Simulation summary

According to r2SCAN+rVV10, FrCu3SeS [P3m1] has a first-neighbor distance r(Cu–S) of 2.16 angstrom, a first-neighbor distance r(Cu–Se) of 2.28 angstrom and a first-neighbor distance r(Fr–S) of 3.55 angstrom.
At the r2SCAN+U and HSE06 level, SrMn2CrF8 [Cmmm] shows a high-frequency dielectric constant of 2.19, an ε_ion of 5.78, an index of refraction of 1.48, a birefringence Δn of 0.039, a normal-incidence reflectance below the band gap of 0.037 and an electronic polarizability of 11.9 Å³ per formula unit.
According to r2SCAN, TiTa4B6 [Cmmm] has a CIELAB lightness of 77, a redness (a*) of 2, a CIELAB b* of 6 and a chroma (C*_ab) of 6.
At the HSE06+BSE level, an ultrathin sheet of CoSeBr [C2/m] (layer number N = 1) shows a binding energy E_bind of the lowest momentum-direct exciton of 0.691 eV and an E_X (lowest bright state) of 1.789 eV.
According to r2SCAN, Cu2Au5Zn2 [C2/m] has a R at λ = 450 nm of 60 %, a R at λ = 550 nm of 75 %, a R at λ = 633 nm of 83 % and a R at λ = 650 nm of 83 %.
At the r2SCAN+U level, FeV(PO4)2(OH)2 [P-1] shows a largest sphere-integrated spin magnetic moment of 4.05 μ_B.
At the r2SCAN+U level, Ca2NiNbO6 [P21/m] shows an atomic volume of 11.4 Å³/atom.
At the PBE0 level, perovskite YGaO3 [Pnma] shows an electronic band gap at the PBE0 level of 6.55 eV.
According to r2SCAN, indium orthophosphate (InPO4) [Pnma] has a C44 of 59.6 GPa, a C55 of 50.3 GPa and a C66 of 65.4 GPa.
At the r2SCAN+U level, BaCr2(P2O7)2 [P-1] (T/K = 300) shows a 50% thermal conductivity accumulation frequency at 100 nm grain size of 107 cm-1 and a 90% thermal conductivity accumulation frequency at 100 nm grain size of 322 cm-1.
According to r2SCAN, Ba4Mo3TcO12 [Im-3m] has a net magnetization of 0.00 μB/atom.
According to r2SCAN, ScRuGa [P-62m] has a Ga 4p orbital occupancy per atom of 2.1 and an occupied Ga 4p band center relative to the Fermi level of -2.99 eV.
At the r2SCAN with HSE06 band edges level, Mg on the La site in La3AgO6 [P2/m] (Wyckoff position 2n (0.39, 0.5, 0.23), in equilibrium with the host's decomposition products) shows a charge-state +2 formation energy (E_F at the VB maximum) of 0.40 eV, a charge-state +1 formation energy (E_F at the VB maximum) of 1.32 eV and a charge-state -1 formation energy (E_F at the VB maximum) of 3.48 eV.
According to r2SCAN, ZrAuAl2 [Cmcm] has an unscreened intraband plasma energy of 3.79 eV, a minimum unscreened ħω_p over polarizations of 3.51 eV, a position of the lowest plasmon resonance of 15.56 eV, a solar energy absorption of an opaque layer of 45 %, a fraction of daylight transmitted by a 10-nm-thick film of 23 % and a spectral extent of optical hyperbolicity of 0.00 eV.
According to r2SCAN+U+rVV10, Sr2CoO2Br2 [I4/mmm] has a formation enthalpy of -2.33 eV per atom.
According to r2SCAN, a random solid solution of GdAl0.75Ga0.25O3 [Pnma] has an alloy formation energy relative to the end members of 5.2 meV/atom, an alloy interaction parameter of 0.138 eV per shared site, a total spin moment per atom of 0.00 μB/atom, a crystal density of 7.62 g/cm^3 and a volume in excess of the Vegard's law prediction of 0.1 %.
According to HSE06, the (010) surface of GaAl2P2Sb [Cm] (8.0 Å film) has a specific surface energy of 0.72 J/m^2.
According to r2SCAN with HSE06 band edges, H in an interstitial position in cadmium carbodiimide (CdCN2) [R-3m] (defect formation energy minimized over growth conditions) has a formation energy ΔE_f with the Fermi level at the center of the bandgap of 1.80 eV.
According to r2SCAN+rVV10, Cs2CeNp2S6 [C2/m] has a conduction-band effective mass of 16.00 m_0.
At the r2SCAN+rVV10 level, LaWO5 [P1] shows a calculated E_g^dir of 3.12 eV.
At the r2SCAN level, a neutral vacant Si site in LuPd2Si2 [I4/mmm] (supercell size: 25 atoms, reference: pure elements) shows an E_f of 2.11 eV.
At the r2SCAN+rVV10 level, orthorhombic SnS(100)/zinc-blende BN(111)B shows an interface separation energy of 0.88 J/m^2, a shortest interatomic distance across the interface of 1.79 angstrom and an interface dipole of -1.57 eV.
At the MS1 level, an ultrathin sheet of ErHCl (remark: doubtful) shows a work function φ of 3.99 eV.
At the r2SCAN level, ScRu2Ga [P4/mmm] (remark: metallic, and in good metals electrons carry most of the heat) shows a Pugh's ductility index (B/G) of 2.25, a speed of sound (longitudinal) of 5.68 km s⁻¹, a sound velocity v_T (shear mode) of 3.00 km s⁻¹, an average acoustic velocity of 3.35 km s⁻¹, a Debye temp. of 405 K and a κ_L,min of 1.1 W/m·K.
At the r2SCAN+rVV10 level, nitromagnesite (Mg(NO3)2·6H2O) shows a G of 8.3 GPa, a modulus of elasticity in tension of 22.4 GPa, a lateral contraction ratio ν of 0.34, a crystal density of 1.77 g/cm^3, a bulk modulus of 21.7 GPa and a universal anisotropic index of 2.1. In the lab, it shows a density of 1.6363 g/cm³.
According to LDA, Ga4AlSbAs4 [R3m] has a formation enthalpy of -0.30 eV per atom.
At the LDA (VWN) level, LuZnPO [R-3m] shows a calculated lowest direct bandgap of 0.904 eV.
According to r2SCAN, Rb4IrO5 [I4] has an atomic volume of 19.9 Å³/atom.
At the r2SCAN level, Ag2MnInS4 [I-4] shows an electric field gradient V_zz at Mn of -0.37 ×10²¹ V/m², an asymmetry parameter η of the Mn EFG tensor of 0.00, a Mn quadrupolar coupling constant C_Q (absolute value) of 2.98 MHz, a highest pure quadrupole resonance frequency of manganese of 0.894 MHz, an electric field gradient V_zz at In of -0.97 ×10²¹ V/m² and an asymmetry parameter η of the In EFG tensor of 0.00.
At the HSE06 level, BaSnIr2O6 [C2/m] shows a net magnetization of 0.00 μB/atom.
According to r2SCAN+U, NiScF6 [R-3] (T/K = 600) has a lattice thermal conductivity (k_L) of 3.0 W/m·K, a lattice contribution to thermal conductivity in the isotopically pure limit of 3.0 W/m·K, a lattice thermal conductivity of a polycrystal with 100 nm grains of 2.8 W/m·K, a lattice thermal diffusivity of 1.0 mm²/s, a volumetric specific heat at constant volume of 3.03 MJ/(m³ K) and a heat-capacity-weighted phonon–phonon linewidth in per cent of frequency of 7.0.
According to r2SCAN + spin-orbit coupling, holes in Bi2InS4F [C2/m] has a Seebeck coefficient α for a doping density of 1e+18/cm³ at 300 K of 655 μV K⁻¹, a Seebeck coefficient α for a doping density of 1e+19/cm³ at 300 K of 458 μV K⁻¹, a Seebeck coefficient α for a doping density of 1e+20/cm³ at 300 K of 270 μV K⁻¹ and a Seebeck coefficient α for a doping density of 1e+21/cm³ at 300 K of 111 μV K⁻¹.